formula; space group; method; formation energy relative to the convex hull [meV/atom]; ρ [g/cc]; formation energy per atom including spin-orbit coupling [eV atom⁻¹]
Cu2NiO6Pa; C2/c, monoclinic; r2SCAN+U; 89; 7.76; -1.880